Calculated properties

AlIrPtTi (I-4m2) by r2SCAN meta-GGA -> Fermi-level DOS projected onto Ti 3d orbitals (per eV per Ti atom) 0.26, Fermi-level DOS projected onto Ir 5d orbitals (per eV per Ir atom) 0.058, Fermi-level DOS projected onto Pt 5d orbitals (per eV per Pt atom) 0.082, Fermi-level DOS projected onto Al 3p orbitals (per eV per Al atom) 0.069
AlSi2Zr2 (C2/c) by r2SCAN meta-GGA -> Fermi-level DOS projected onto Zr 4d orbitals (per eV per Zr atom) 0.73, Fermi-level DOS projected onto Al 3p orbitals (per eV per Al atom) 0.14, Fermi-level DOS projected onto Si 3p orbitals (per eV per Si atom) 0.13